Simulation summary

formula & method & remark & relaxed-ion inverse interface capacitance [m²/F] & relaxed-ion EOT penalty [angstrom] \\
\hline
tetragonal LaOCl(001)/cubic NiAl(110) interface & r²SCAN+rVV10 & an idealized interface; this method failed its lab check & 2.9 & 1.0 \\